Simulation summary

compound & system & functional & remark & 3D migration barrier [eV] \\
\hline
zinc blende indium monophosphide & Sc–vacancy pair moving on the In sublattice, triply negative & RPA+ on r2SCAN's orbitals & this method missed its lab check & 1.60 \\